Simulation summary

Sc2VO5 in P1; r²SCAN (remark: the magnetic order is undecided); total magnetic moment: 1.00 μB per formula unit